First-principles data

Compound  Space group  Method  Calculated band gap [eV]
orthorhombic RbPdAlF6  Pnma  r²SCAN  1.9
monoclinic K2Be(SeO4)2·2H2O  P2_1/c  HSE06  6.0